| compound | space group | theory | formation energy per atom [eV/atom] |
|---|---|---|---|
| cobalt rhodium silicide CoRh₃Si₈ | P422, No. 89 | HSE06 hybrid DFT | -0.44 |
| Ge₂Mn₂O₇ | C2/m, No. 12 | r2SCAN+U | -1.88 |
| zinc tin selenide Zn₂SnSe₄ | I-4, No. 82 | r2SCAN meta-GGA | -0.65 |
| La₅OP₄ | I4, No. 79 | r2SCAN+rVV10 | -2.03 |
| iron cobalt silicide Fe₂Co₅Si | Pbam, No. 55 | r2SCAN meta-GGA | -0.17 |
| AsPRh | P2₁/c, No. 14 | DFT (PBEsol) | -0.65 |
| strontium palladium silicide SrPdSi₂ | Cmcm, No. 63 | r2SCAN meta-GGA | -0.63 |
| thallium hafnium bromide Tl₂HfBr₆ | C2/m, No. 12 | r2SCAN meta-GGA | -1.50 |